Calculated properties

## GaAl3N2P2 (P3m1), +4.5% biaxial strain in the (0001) plane
DFT-PBEsol results
min. optical phonon freq. at Γ (imag. as negative): 80.83 cm-1